Simulation summary

At the revPBE+D3 level, ErAu in Pm-3m shows a cell volume V of 43.24 Å³, a number of atoms in the cell of 2 and a volume per atom of 21.62 Å³.

According to r2SCAN+D3(BJ), SrCa3S4 in P4/mmm has a cell volume of 191.0 Å³, a number of atoms in the cell of 8 and a volume per atom of 23.87 Å³.

According to BLYP, hcp Cu in P63/mmc has a unit cell volume (2 atoms) of 24.95 Å³.

According to PBEsol, SrCu2Zn in #166 has a conventional cell volume (hexagonal axes, 12 atoms) of 240.6 Å³.